Computed values

r2SCAN meta-GGA predicts that Ti8Pt7Al15 (Imm2) has a shortest Pt–Al bond length of 2.51 Å, a shortest Ti–Pt bond length of 2.58 Å and a shortest Ti–Al bond length of 2.60 Å. r2SCAN meta-GGA predicts that Y$_3$VPd$_{12}$ (P4/mmm, no. 123) has a Pd–Pd nearest-neighbor distance of 2.72 Å, a shortest V–Pd bond length of 2.72 Å and a shortest Y–Pd bond length of 2.86 Å. r2SCAN meta-GGA predicts that Co$_8$Ge$_2$B$_3$ (Pmmn, no. 59) has a B–B nearest-neighbor distance of 1.81 Å, a shortest Co–B bond length of 2.01 Å and a shortest Co–Ge bond length of 2.33 Å. r2SCAN meta-GGA predicts that Pt2Au3 (R-3m) has an Au–Au nearest-neighbor distance of 2.85 Å and a Pt–Pt nearest-neighbor distance of 2.85 Å. r2SCAN+U gives NaPbFeO4 (Pmc21) a shortest Fe–O bond length of 1.99 Å, a shortest Pb–O bond length of 2.16 Å and a shortest Na–O bond length of 2.43 Å. r2SCAN meta-GGA predicts that FeTi$_4$S$_8$ (C2/m, no. 12) has a shortest Ti–S bond length of 2.40 Å and a shortest Fe–S bond length of 2.45 Å. r2SCAN meta-GGA gives Pb$_5$Zr$_3$Ti$_2$O$_{15}$ (R3m, no. 160) a shortest Ti–O bond length of 1.87 Å, a shortest Zr–O bond length of 2.00 Å and a shortest Pb–O bond length of 2.40 Å. r2SCAN meta-GGA gives Sc6NiRu (I4/mmm) a shortest Sc–Ni bond length of 2.76 Å, a shortest Sc–Ru bond length of 2.76 Å and a Sc–Sc nearest-neighbor distance of 3.07 Å. r2SCAN meta-GGA gives TaW$_4$Cr (P4/mmm, no. 123) a shortest W–Cr bond length of 2.67 Å, a W–W nearest-neighbor distance of 2.72 Å and a shortest Ta–W bond length of 2.77 Å. r2SCAN meta-GGA gives Y$_2$Pd$_2$Ge (C2/c, no. 15) a shortest Pd–Ge bond length of 2.63 Å and a shortest Y–Pd bond length of 2.88 Å. r2SCAN+rVV10 predicts that C$_6$H$_{18}$N$_8$O$_6$S$_2$ (P$\bar{1}$, no. 2) has a shortest H–O bond length of 0.98 Å, a shortest H–N bond length of 1.01 Å, a shortest C–O bond length of 1.24 Å, a shortest C–N bond length of 1.32 Å and a shortest C–S bond length of 1.68 Å. r2SCAN+rVV10 gives Na$_2$PuTe$_3$ (C2/m, no. 12) a shortest Pu–Te bond length of 3.05 Å and a shortest Na–Te bond length of 3.13 Å. r2SCAN+rVV10 predicts that C13H22O5 (P-1) has a shortest H–O bond length of 0.98 Å, a shortest C–H bond length of 1.09 Å and a shortest C–O bond length of 1.21 Å. r2SCAN meta-GGA gives V$_3$NiGa$_4$ (Pmn2$_1$, no. 31) a shortest Ni–Ga bond length of 2.54 Å, a shortest V–Ga bond length of 2.56 Å and a Ga–Ga nearest-neighbor distance of 2.57 Å. r2SCAN+U predicts that KWO(P$_2$O$_7$) (P2$_1$/c, no. 14) has a shortest P–O bond length of 1.48 Å, a shortest W–O bond length of 1.70 Å and a shortest K–O bond length of 2.61 Å. r2SCAN meta-GGA predicts that Rh$_3$Pd$_2$ (R$\bar{3}$m, no. 166) has a Rh–Rh nearest-neighbor distance of 2.65 Å and a Pd–Pd nearest-neighbor distance of 2.72 Å. r2SCAN meta-GGA gives TaNbMo$_2$ (P4/mmm, no. 123) a shortest Nb–Mo bond length of 2.78 Å and a shortest Ta–Mo bond length of 2.79 Å. r2SCAN meta-GGA gives Sc$_4$MnRh$_5$ (P4/mmm, no. 123) a shortest Mn–Rh bond length of 2.70 Å and a shortest Sc–Rh bond length of 2.73 Å. r2SCAN meta-GGA gives Sc$_2$Hf$_3$N$_4$ (P$\bar{3}$m1, no. 164) a shortest Hf–N bond length of 2.23 Å and a shortest Sc–N bond length of 2.23 Å. r2SCAN+rVV10 gives In$_2$GeSe$_4$ (C2/m, no. 12) a shortest In–Se bond length of 2.70 Å and a shortest Ge–Se bond length of 2.79 Å. r2SCAN meta-GGA gives Ca$_2$Ag$_3$AuAl$_4$ (P$\bar{4}$m2, no. 115) a shortest Ag–Al bond length of 2.55 Å, a shortest Au–Al bond length of 2.57 Å and a shortest Ca–Ag bond length of 3.32 Å. r2SCAN meta-GGA predicts that Cu$_2$Al$_2$TeSe$_3$ (C2, no. 5) has a shortest Al–Se bond length of 2.41 Å, a shortest Cu–Se bond length of 2.42 Å and a shortest Cu–Te bond length of 2.55 Å. r2SCAN meta-GGA predicts that BaPt$_4$B (P6/mmm, no. 191) has a shortest Pt–B bond length of 2.21 Å, a Pt–Pt nearest-neighbor distance of 2.79 Å and a shortest Ba–Pt bond length of 3.20 Å. r2SCAN+rVV10 gives Ba$_2$Cu$_2$Se$_2$S (C2/m, no. 12) a shortest Cu–S bond length of 2.35 Å, a shortest Cu–Se bond length of 2.52 Å and a shortest Ba–S bond length of 2.99 Å. r2SCAN meta-GGA gives Li$_4$CrSbPo$_2$O$_{12}$ (P1, no. 1) a shortest Cr–O bond length of 1.65 Å, a shortest Li–O bond length of 1.95 Å, a shortest Sb–O bond length of 1.95 Å and a shortest Po–O bond length of 1.99 Å. r2SCAN+rVV10 predicts that Na$_2$MnHfTe$_4$ (P2/m, no. 10) has a shortest Hf–Te bond length of 2.89 Å, a shortest Mn–Te bond length of 2.89 Å and a shortest Na–Te bond length of 3.14 Å. r2SCAN+rVV10 gives Zr$_3$NbSe$_8$ (R$\bar{3}$m, no. 166) a shortest Nb–Se bond length of 2.63 Å and a shortest Zr–Se bond length of 2.68 Å. r2SCAN meta-GGA gives SrMg$_{11}$Ni (C2/m, no. 12) a shortest Mg–Ni bond length of 2.77 Å, a Mg–Mg nearest-neighbor distance of 2.85 Å and a shortest Sr–Mg bond length of 3.59 Å. r2SCAN meta-GGA gives SrLaRh5As2 (P4/mmm) a shortest Rh–As bond length of 2.37 Å, a shortest La–Rh bond length of 2.99 Å, a Rh–Rh nearest-neighbor distance of 2.99 Å and a shortest Sr–Rh bond length of 3.29 Å. r2SCAN meta-GGA predicts that Zn$_2$GeSiN$_4$ (I$\bar{4}$2m, no. 121) has a shortest Si–N bond length of 1.76 Å, a shortest Ge–N bond length of 1.88 Å and a shortest Zn–N bond length of 2.01 Å. r2SCAN+rVV10 gives FrLiS (P4/nmm, no. 129) a shortest Li–S bond length of 2.54 Å and a shortest Fr–S bond length of 3.49 Å. r2SCAN+U predicts that ScCrO4 (C2221) has a shortest Cr–O bond length of 1.65 Å and a shortest Sc–O bond length of 2.10 Å.